{"compound": "TaPtZn", "space_group": "P6_3/mmc, no. 194", "method": "PBE", "conventional cell volume (Z = 2) [Å³]": 93.78}
{"compound": "rock-salt calcium selenide", "space_group": "Fm-3m, no. 225", "method": "r2SCAN", "conventional cell volume (Z = 4) [Å³]": 210.0}
{"compound": "chalcopyrite silver gallium sulfide", "space_group": "I-42d, no. 122", "method": "PBEsol", "conventional cell volume (16 atoms) [Å³]": 334.8, "volume per atom [Å³]": 20.92}
{"compound": "Bi2NiO6", "space_group": "P312, no. 149", "method": "r2SCAN+U", "conventional cell volume (Z = 1) [Å³]": 116.5}
{"compound": "Hf4Mn2Ir4NiPtAl4", "space_group": "I-42m, no. 121", "method": "SevenNet-0 (machine-learned potential)", "conventional cell volume [Å³]": 490.6, "number of formula units Z": 2}
{"compound": "CaRh4Ga8", "space_group": "I4/mmm, no. 139", "method": "r2SCAN", "conventional cell volume [Å³]": 409.2, "number of atoms in the cell": 26}
{"compound": "MgTa2N4", "space_group": "Cmcm, no. 63", "method": "HSE06", "conventional cell volume [Å³]": 309.1, "number of formula units Z": 4}
{"compound": "Ba3Fe2TiO8", "space_group": "Ama2, no. 40", "method": "r2SCAN+U", "conventional cell volume [Å³]": 804.7, "number of formula units Z": 4, "volume per atom [Å³]": 14.37}
{"compound": "NaNF", "space_group": "P21/c", "method": "r2SCAN", "conventional cell volume (12 atoms) [Å³]": 175.2}
{"compound": "chromium diarsenide", "space_group": "Cmc2_1, no. 36", "method": "OFR2", "conventional cell volume [Å³]": 181.7, "number of formula units Z": 4, "volume per atom [Å³]": 15.14}
{"compound": "α-krypton difluoride", "space_group": "I4/mmm, no. 139", "method": "HSE06+D3", "conventional cell volume (6 atoms) [Å³]": 120.0}
{"compound": "Zr2N", "space_group": "P4_2/mnm, no. 136", "method": "PBEsol", "conventional cell volume [Å³]": 94.88, "number of atoms in the cell": 6}
{"compound": "CuNiIrS4", "space_group": "Imma, no. 74", "method": "r2SCAN", "conventional cell volume (28 atoms) [Å³]": 457.2}
{"compound": "SnI2O3S2", "space_group": "P3121", "method": "rev-vdW-DF2", "conventional cell volume [Å³]": 613.6, "number of atoms in the cell": 24}
{"compound": "Rb2(Cl3)(ClO4)", "space_group": "I-42m", "method": "HSE06", "conventional cell volume (20 atoms) [Å³]": 516.2}
{"compound": "Sn3SiGe4", "space_group": "P-43m, no. 215", "method": "PBEsol", "conventional cell volume [Å³]": 221.1, "number of atoms in the cell": 8}